According to a dielectric-dependent hybrid + spin-orbit coupling, the PbZrO3/SrHfO3 heterojunction on a (001) SrHfO3 substrate has a VBM of the first layer relative to the second layer of 1.359 eV, a computed band gap of the first layer of 3.520 eV and a computed band gap of the second layer of 6.437 eV.
According to r²SCAN, Sc2NH2 [P-3m1] has a visible light transmittance of a 10 nm film of 55 %, a hyperbolic bandwidth of 0.00 eV and an interband ε_2 averaged over 800–2500 nm of 1.9.
At the r²SCAN+rVV10 level, C8H9NO2S [P-1] shows a shear modulus of 7.2 GPa, a Young's modulus E of 19.1 GPa, a Poisson's ratio of 0.32, a density of 1.54 g/cm3, a bulk modulus of 15.1 GPa and an A_U of 2.3.
According to r²SCAN, Mg2MoGa3 [Cmcm] has an electric field gradient (EFG) V_zz at magnesium nuclei of 1.66 ×10²¹ V/m², a quadrupole asymmetry parameter for magnesium of 0.04, an absolute value of the nuclear quadrupole coupling constant of magnesium of 7.97 MHz, a highest nuclear quadrupole resonance frequency of magnesium of 2.39 MHz, an electric field gradient (EFG) V_zz at molybdenum nuclei of -1.39 ×10²¹ V/m² and a quadrupole asymmetry parameter for molybdenum of 1.
At the r²SCAN level, HoMnGe [Pnma] shows a reflectance dip wavelength of 610 nm and a reflectivity at the bottom of the spectral dip of 42 %.
At the HSE06 level, S on Si's site in Tl2SiS3 [P-1] shows a (0/-) CTL above the VBM of 1.35 eV, a (0/-) CTL below the CBM of 1.29 eV, a (-/2-) CTL above the VBM of 1.37 eV, a (-/2-) CTL below the CBM of 1.27 eV, a (2-/4-) CTL above the VBM of 2.00 eV and a (2-/4-) CTL below the CBM of 0.64 eV.
At the HSE06 level, Ta incorporated on the Hf sublattice in ordered Hf0.5Zr0.5O2 [Pc] (an ordered alloy) (remark: some electrons of Ta_Hf(-3) may be the host's own) shows a net spin moment at charge -3 of 0 Bohr magnetons.
According to r²SCAN+rVV10, C6H8BKN4 [Cmc2_1] has a nearest-neighbour C–H distance of 1.08 Å, a nearest-neighbour B–H distance of 1.21 Å, a nearest-neighbour C–N distance of 1.34 Å and a nearest-neighbour K–H distance of 2.64 Å.